DFT results

NaFeI4 (No. 82) by r²SCAN+SOC -> m_orb(Fe) for M ∥ c 0.117 μB, Fe orbital moment for magnetization along the a axis 0.110 μB
Ba2InWO6 (No. 139) by hybrid DFT (HSE06) -> magnitude of the largest W magnetic moment within atomic spheres 0.41 μB
SnSiGe2 (Pm), +2% uniaxial strain along [010], other dimensions held by PET-OMAD-S (machine-learned potential) -> lowest optical phonon frequency at Γ (imaginary shown as negative) 37.66 cm-1
Ba(OH)2·3H2O (No. 62) by DFT (r2SCAN) -> B0 34 GPa